Computed values

With DFT (r2SCAN), we obtain for YBiRuO6 (P-31c) an Y-site Vzz of 6.99 ×10²¹ V/m², an asymmetry parameter of the electric field gradient at Y of 0.00, a Bi-site Vzz of -0.60 ×10²¹ V/m², an asymmetry parameter of the electric field gradient at Bi of 0.00, a magnitude of e²qQ/h at the Bi site of 6.16 MHz and a highest Bi NQR frequency of 1.03 MHz. Calculations on InAgIrMg (F-43m, No. 216) with hybrid DFT (HSE06) (remark: without LO-TO splitting) yield an ω_max(Γ) of 251 1/cm. Calculations on SnIn7Sr2 (P-4m2, No. 115) with DFT (r2SCAN) yield a partial DOS of Sr 4d states at EF per eV and Sr atom of 0.16, a partial DOS of In 5s states at EF per eV and In atom of 0.055, a partial DOS of In 5p states at EF per eV and In atom of 0.19, a partial DOS of Sn 5s states at EF per eV and Sn atom of 0.097 and a partial DOS of Sn 5p states at EF per eV and Sn atom of 0.24. With r²SCAN+rVV10, we obtain for Sr3Ni2Sb4 (C2/m) (remark: metallic, and in good metals electrons carry most of the heat) a B/G of 1.86, a vl of 3.91 km/s, a transverse speed of sound of 2.19 km/s, a mean acoustic wave velocity of 2.44 km/s, a θ_Debye of 241 K and a minimum lattice thermal conductivity of 0.51 W/mK. Calculations on the (150) surface of La3ZnO (Cmcm) with r²SCAN+rVV10 yield a surface energy γ of 1.04 J/m². In experiments on SnZnSb2 (I-42d), the band gap is 0.4 eV (chalcopyrite, 298 K). Calculations on SnZnSb2 (I-42d, No. 122) with hybrid DFT (HSE06) yield a calculated bandgap including spin-orbit coupling of 0.37 eV. Calculations on Ti6C2N (P42/mnm, No. 136) with DFT (r2SCAN) yield a resistivity–mean free path product along the worst axis of 14.5 ×10⁻¹⁶ Ω m². Calculations on Yb3Ni6Si2 (Im-3m) with DFT (r2SCAN) yield an electron count per formula unit in the interstitial region of 0.10. With DFT (r2SCAN), we obtain for HgZnO2 (R-3m) a bandgap pressure coefficient αP of 7.1 meV/GPa, a calculated hydrostatic deformation potential of the gap (dE_g/dlnV) of -0.76 eV, a calculated volume deformation potential of the minimum direct band gap of -0.02 eV and a bulk modulus −V(∂P/∂V) of 107 GPa. Calculations on C12H14AgF6N6Sb (C2/c, No. 15) with r²SCAN+rVV10 shifted to the HSE06 gap yield a refractive index at 589 nm in a direction 26° from the a axis of 1.65, a refractive index n along [010] at λ = 589 nm of 1.85 and a RI at 589 nm (43° from the c axis) of 1.95. Calculations on a vacancy on the O sublattice in thortveitite-type Sc2Ge2O7 (site 2c at 0 0 0.5) with r²SCAN with HSE06 band edges (remark: further charges may be stable; The perfect crystal gains by a distortion that a defect or a carrier set off in another calculation, so it is probably unstable at 0 K, and these numbers are for the undistorted form) yield a (0/+2) thermodynamic transition level above the valence band edge of 3.03 eV and a (0/+2) thermodynamic transition level below the conduction band edge of 3.30 eV. Calculations on TcPuF7 (P21, No. 4) with DFT (r2SCAN) yield a calculated minimum direct band gap of 0.53 eV and a calculated band gap including spin-orbit coupling of 0.31 eV. Calculations on hole-type charge carriers in B2S2O9 (C2, No. 5) with r²SCAN + spin-orbit coupling yield a thermoelectric power at 600 K and a carrier density of 1e+18 cm⁻³ of 806 μV/K, a thermoelectric power at 600 K and a carrier density of 1e+19 cm⁻³ of 607 μV/K, a thermoelectric power at 600 K and a carrier density of 1e+20 cm⁻³ of 409 μV/K and a thermoelectric power at 600 K and a carrier density of 1e+21 cm⁻³ of 216 μV/K. With DFT (r2SCAN), we obtain for Sr5Pd2Au (I4/mcm) a Pd-site Vzz of -7.31 ×10²¹ V/m², an asymmetry parameter of the electric field gradient at Pd of 0.23, a magnitude of e²qQ/h at the Pd site of 117 MHz and a highest Pd NQR frequency of 34.6 MHz. With DFT (r2SCAN), we obtain for K3ZnNO3Cl4 (Pnma, No. 62) a formation enthalpy of -1.57 eV per atom. With r²SCAN+rVV10 shifted to the HSE06 gap, we obtain for GeSe2 (Ibam, No. 72) a calculated absorption threshold measured from the band-gap energy of 0.86 eV, an energy at which direct absorption first reaches 10 per micrometre of 3.07 eV, an optical absorption coefficient for vertical transitions at a wavelength of 589 nm of 0.025 per μm and a limiting efficiency of a 0.5-micrometre-thick solar cell based on the direct absorption spectrum of 7.8 %. Calculations on FeTl3Na3O8 (C2/m, No. 12) with DFT (r2SCAN) yield a mean atomic volume of 13.7 Å³/atom. Calculations on the (103) surface of BaOs2P2 (I4/mmm) (ending in Os over P) with DFT (r2SCAN) yield a work function Φ of 3.93 eV. With PET-OMat-S (machine-learned potential), we obtain for Sn2Ru6Zr3Ge (Immm, No. 71) a formation enthalpy of -0.57 eV per atom. With DFT (r2SCAN), we obtain for ordered Hf0.8Zr0.2C (I4/m, No. 87) a mean atomic volume of 12.6 Å³/atom. With DFT (r2SCAN), we obtain for IrRh6Ni (P4/mmm, No. 123) a first-neighbor distance r(Ni–Rh) of 2.66 Å, a closest Rh–Rh contact distance of 2.66 Å and a first-neighbor distance r(Rh–Ir) of 2.67 Å. Calculations on AlTi2B2 (Cmmm, No. 65) with DFT (r2SCAN) yield a formation enthalpy of -0.82 eV per atom. With r²SCAN+rVV10, we obtain for C8H7ClO2S (P21/c, No. 14) a sulfur 3p occupation number per atom of 3.9, an occupied S 3p band center relative to the valence band maximum of -2.93 eV, a chlorine 3p occupation number per atom of 5.1 and an occupied Cl 3p band center relative to the valence band maximum of -3.40 eV. With DFT (r2SCAN), we obtain for CuRhCaSr (Amm2, No. 38) a Drude plasma energy ħΩ_p of 2.07 eV, a √⟨v_F²⟩ of 3.33 ×10⁵ m/s, a resistivity–mean free path product (ρλ) of 42.9 ×10⁻¹⁶ Ω m², a lowest plasma frequency ωp of 1.90 eV, a ħω_p (max) of 2.17 eV and a resistivity × MFP along the best axis of 34.1 ×10⁻¹⁶ Ω m². Calculations on InSbF4 (P21/c, No. 14) with r²SCAN+rVV10 yield an E_hull of 171 meV per atom, a cohesive energy of 3.78 eV per atom, a volumetric mass density of 4.95 g/cm^3 and a formation energy with SOC of -2.270 eV per atom. With hybrid DFT (HSE06), we obtain for PaTbSe4 (C2/m, No. 12) (remark: 4f levels left out) a calculated energy gap of 1.87 eV. With r²SCAN+D3(BJ), we obtain for C16H10ZnN4O2 (P-1, No. 2) (at 3 GPa) a hole effective mass (harmonic mean over directions) of 1.728 m_0. With DFT (r2SCAN), we obtain for PdVTi2N (P4/mmm, No. 123) a magnitude of e²qQ/h at the V site of 10.8 MHz, a highest V NQR frequency of 2.31 MHz, a N-site Vzz of -0.89 ×10²¹ V/m², an asymmetry parameter of the electric field gradient at N of 0.00, a magnitude of e²qQ/h at the N site of 0.442 MHz and a highest N NQR frequency of 0.331 MHz. With HLE17, we obtain for a Sb-on-Ti substitution in lithium niobate-type TiMgO3 (1 in 8) a total spin moment per cell of 1 Bohr magnetons and a largest on-site spin moment of 0.207 Bohr magnetons. With DFT (r2SCAN), we obtain for Yb2Sn2O7 (Fd-3m) (remark: without LO-TO splitting) an ω_max(Γ) of 757 1/cm. With evGW0@r²SCAN, we obtain for BaCN2 (R-3m, No. 166) (+1% biaxial strain in the (0001) plane) a calculated energy gap of 4.55 eV. With HSE06 + spin-orbit coupling, we obtain for conduction-band electrons in Ga3LaSrO7 (Cmm2, No. 35) a (PF/τ)_max (300 K) of 2.6 ×10¹⁰ W/(m K² s), a (PF/τ)_max (600 K) of 7.2 ×10¹⁰ W/(m K² s) and a (PF/τ)_max (900 K) of 13 ×10¹⁰ W/(m K² s).